We ran r2SCAN meta-GGA on ThSiH (Cmcm) and found that its Th-6d N(EF) per eV per Th atom is 0.54, its Th-5f N(EF) per eV per Th atom is 0.35, its Si-3p N(EF) per eV per Si atom is 0.23 and its H-1s N(EF) per eV per H atom is 0.014.
When tetragonal ordered KCaSb0.5P0.5 (P4mm) is calculated with r2SCAN+rVV10, the formation enthalpy is -0.95 eV atom⁻¹.